* monoclinic LiHgPuO5 (C2/c): r2SCAN shifted to the HSE06 gap index of refraction along b at a wavelength of 589 nm 2.31, refractive index n at 12° from [100] (λ = 589 nm) 2.37, refractive index at 589 nm at 34° to the c axis 2.54
* K2LaCeS4 (P2/m): r2SCAN+rVV10 shifted to the HSE06 gap index of refraction at 589 nm for light polarized perpendicular to the ab-plane 1.97, index of refraction along b at a wavelength of 589 nm 2.08, refractive index along the a axis at 589 nm 2.08
* tetragonal vanadium dioxide (I4/m): r2SCAN+U shifted to the HSE06 gap ordinary-ray index of refraction at a wavelength of 589 nm 2.47, n (E ∥ c, λ = 589 nm) 2.44 [measured: VO2 (P21/c): refractive index 2.59, refractive index 2.76 (at 3400 nm)]
* karrooite (magnesium dititanate) (Cmcm): r2SCAN shifted to the HSE06 gap refractive index along the a axis at 589 nm 2.16, index of refraction along b at a wavelength of 589 nm 2.20, n (E ∥ c, λ = 589 nm) 2.10 [measured: refractive index 2.23 (at 589 nm, greatest principal value), refractive index 2.11 (at 589 nm, least principal value)]
* triclinic CaVO3 (P-1): r2SCAN+U shifted to the HSE06 gap RI at 589 nm (close to the ab-plane normal) 2.50, principal refractive index at 589 nm (9° from b) 2.79, refractive index n at 9° from [100] (λ = 589 nm) 2.91
* rhombohedral CsLaS2 (R-3m): r2SCAN+rVV10 shifted to the HSE06 gap ordinary-ray index of refraction at a wavelength of 589 nm 2.26, n (E ∥ c, λ = 589 nm) 2.17
* rhombohedral Ba3Bi2Te2S4 (R-3m): r2SCAN shifted to the HSE06 gap+SOC ordinary-ray index of refraction at a wavelength of 589 nm 3.57, n (E ∥ c, λ = 589 nm) 3.56
* rhombohedral sodium hexanitroiridate(III) (R-3m): r2SCAN shifted to the HSE06 gap ordinary-ray index of refraction at a wavelength of 589 nm 1.76, n (E ∥ c, λ = 589 nm) 2.01